First-principles data

Crystal & Space group & Functional & Formation energy [eV/atom] \\
\hline
tetragonal Ag$_{2}$CuAsSe$_{4}$ & I$\bar{4}$, No. 82 & r2SCAN & -0.14 \\
monoclinic Y$_{3}$Sc$_{2}$SiTe$_{5}$ & C2/m, No. 12 & r2SCAN & -1.46 \\